When BaPt(CN)4 (P4/mmm) is calculated with r²SCAN+rVV10, the crystal density is 3.45 g/cm3 and the atomization energy per atom is 6.09 eV/atom.
We ran PBEsol on Cd2SeSO6 (Pm) and found that its enthalpy of formation is -1.1 eV/atom.
We ran HSEsol on KAuS2 (#15) and found that its theoretical bandgap energy is 2.4 eV.
We ran PET-OMAD-S (machine-learned potential) on galena (PbS) (Fm-3m) and found that its bulk modulus B is 53 GPa. When it is measured, the bulk modulus is 52.8 GPa.